Y<sub>2</sub>NiAuAl<sub>4</sub> intermetallic (space group Amm2); DFT (r2SCAN); energy above the convex hull 33 meV atom⁻¹; cohesive energy E<sub>c</sub> 4.53 eV/atom; N(E<sub>F</sub>) 0.22 per eV per atom; unenhanced Sommerfeld coefficient γ 4.08 mJ/(mol K²); density ρ 6.04 g cm⁻³; formation enthalpy with spin-orbit coupling -0.708 eV/atom